Calculated properties

MgPdRh2O6 [Cmmm] was studied in r2SCAN, where its ε″ (interband, 0.5 eV) equals 19, its ε″ (interband, 0.75 eV) equals 12, its ε″ (interband, 1 eV) equals 4.8, its ε″ (interband, 1.25 eV) equals 3.8, its ε″ (interband, 1.5 eV) equals 3.2 and its ε″ (interband, 2 eV) equals 2.8. Within r2SCAN, Ca2Zn6In intermetallic [P-3m1] is found to have an ε″ (interband, 3 eV) of 9.7 and an ε″ (interband, 5 eV) of 3.9.